DFT results

In3PtSi2Y3 (P-62m, hexagonal) | r2SCAN | orbital-resolved DOS at EF for Y 4d (eV⁻¹ per Y atom) 0.66 | orbital-resolved DOS at EF for Pt 5d (eV⁻¹ per Pt atom) 0.41 | orbital-resolved DOS at EF for In 5s (eV⁻¹ per In atom) 0.092 | orbital-resolved DOS at EF for In 5p (eV⁻¹ per In atom) 0.28 | orbital-resolved DOS at EF for Si 3p (eV⁻¹ per Si atom) 0.19
C3Na3O9Y (Ama2, orthorhombic) | r2SCAN (remark: without LO-TO splitting) | top zone-centre optical mode 1586 cm^-1
Cl5NbOTl2 (I4mm, tetragonal) | r²SCAN+rVV10 | density of states effective mass for electrons 2.0 m_0 | effective conduction band density of states (300 K) 7e+19 per cm³ | gap to the next-higher conduction band 1.43 eV | hole effective mass 2.4 m_0 | valence-band density-of-states effective mass 3.8 m_0 | 300 K effective density of valence-band states NV 1.8e+20 per cm³
hexagonal barium bromide | HSE06 | calculated band gap 4.85 eV
CaAu2Zn2Ga2 (R-3m) | r2SCAN (remark: metallic, and in good metals electrons carry most of the heat) | B/G 3.99 | compressional wave velocity 3.38 km/s | vt 1.46 km/s | average acoustic velocity 1.65 km/s | Debye temp. 184 K | minimal lattice thermal conductivity (k_min) 0.49 W/mK
BeCrCs2S4 (Fddd, orthorhombic) | r²SCAN+rVV10 | density of states effective mass for electrons 14 m_0 | effective conduction band density of states (300 K) 1.3e+21 per cm³ | energy separation to the next conduction band of the same spin 0.00 eV | hole effective mass 7.5 m_0 | valence-band density-of-states effective mass 7.5 m_0 | 300 K effective density of valence-band states NV 5.1e+20 per cm³
Al6GaN8Y (P-42m, tetragonal), point defect V_Al^× (site 1 of 3), calculated in a cell of 32 atoms | PBEsol+SOC (remark: doubtful: the cell, or its vacuum, may be too small for this result) | total spin moment per cell 0.999 μB | highest spin moment of any atom 0.311 μB
Br6I2K3U (C2/m, monoclinic) | r²SCAN+U | enthalpy of formation -1.57 eV per atom
BaF6Ge2 (Immm, orthorhombic) | HSE06+BSE | lowest direct exciton binding energy 1.048 eV | photon energy of the first optically allowed exciton resonance 4.024 eV | index of refraction n at a wavelength of 589 nm accounting for electron-hole attraction 1.876
Y6MnSb2 (P-62m) | r²SCAN+rVV10 | density of states at the Fermi level with spin-orbit coupling 0.31 per eV per atom
ordered Ga0.5Al0.5N (P4/mmm, tetragonal) | r2SCAN | atomic volume 8.8 Å³ per atom
Hg2GeTe4 (I-4) | r2SCAN | enthalpy of formation -0.15 eV per atom
a-Si0.8Ga0.2O1.9/GaAs heterojunction | r2SCAN (remark: a learned potential made the glass; this method failed its lab check) | density of the insulating layer 2.540 g/cc | optical dielectric constant of the insulator 2.227
magnesium diselenite (Pbcn, orthorhombic), point defect V_Mg | r²SCAN with HSE06 band edges | E_ZPL (electron capture, initial charge -1) 3.16 eV | lattice reorganization energy λ (e⁻ capture, initial q = -1) 1.34 eV | average phonon energy ⟨ħω⟩ for electron trapping at a defect of charge -1 56 meV | Huang–Rhys factor S (lower bound, electron capture, q = -1) 24.2 | classical barrier for nonradiative electron capture in the -1 charge state 0.61 eV | luminescence peak if a centre of charge -1 captures an electron radiatively 1.82 eV
(10-10) dysprosium hexacyanocobaltate surface (P63/mmc, hexagonal), terminated by 2 N over Dy | r2SCAN (remark: 4f levels left out) | occupied surface-state energy referenced to the valence band top 0.48 eV | onset of empty surface states below the bulk CB edge 0.98 eV | mean tensile surface stress (τ11 + τ22)/2 0.1 N/m
strontium indium sulfide (Fddd, orthorhombic) | HSE06 | enthalpy of formation -1.21 eV per atom
Ba3ZnNb2O9 (P-3m1), Ba vacancy, site 2d at 1/3 2/3 0.34 | r²SCAN with HSE06 band edges (remark: further charges may be stable) | PL FWHM (300 K, electron capture, initial charge +3) 0.68 eV
ZrPdCuIn (P-43m) | PET-OMAD-S (machine-learned potential) | K0 130 GPa
N5Nd4Pr (I4, tetragonal) | r2SCAN (remark: 4f levels left out) | distance to the convex hull 0.0 meV/atom | D_calc 7.58 g/cc
Hf2NiSi2 (P4/mbm, tetragonal) | r2SCAN | optical absorption per unit volume of a small spherical particle in water between 400 and 700 nm 13 μm²/μm³ | optical absorption per unit volume of a small spherical particle in water between 700 and 1350 nm 3.5 μm²/μm³
IrTi6Zn5 (Cmmm, orthorhombic) | r2SCAN | optical absorption per unit volume of a small spherical particle in water between 400 and 700 nm 16 μm²/μm³ | optical absorption per unit volume of a small spherical particle in water between 700 and 1350 nm 3.8 μm²/μm³
Al3Fe3Mn2 (Pmmm, orthorhombic) | MACE-MPA-0 (machine-learned potential) (remark: doubtful: it relaxed to a cell whose proportions differ from the given one's by over 8%) | K0 118 GPa
MgSr3Te8Y3 (R-3m, rhombohedral) | r²SCAN+rVV10 | L* (CIELAB colour) 55 | a* (CIELAB colour) 1 | CIELAB yellow-blue coordinate b* -11 | chroma (C*ab) 11
LaBiS (I4/mmm) | r²SCAN+rVV10 | ε2^inter(0.5 eV) 2.6 | ε2^inter(0.75 eV) 8.1 | ε2^inter(1 eV) 6.0 | ε2^inter(1.25 eV) 4.2 | ε2^inter(1.5 eV) 3.5 | ε2^inter(2 eV) 5.6